Calculated properties

| Crystal | Space group | System | Functional | Result |
|---|---|---|---|---|
| monoclinic Ag2B2SeS3 | C2, monoclinic | Va_B, under the most favorable growth conditions for the defect | r2SCAN with HSE06 band edges | defect formation enthalpy with the Fermi energy at midgap 0.08 eV |
| rhombohedral Sc8CSe4S3 | R-3m, rhombohedral | - | r2SCAN | unscreened Drude plasma energy 2.79 eV; unscreened plasma energy (minimum over polarisation directions) 2.29 eV; position of the lowest plasmon resonance 18.98 eV; Q_LSP (−ε′/ε″) at 633 nm 0.18; solar-weighted absorptance of an optically thick sample 54 %; VLT (10 nm film) 63 % |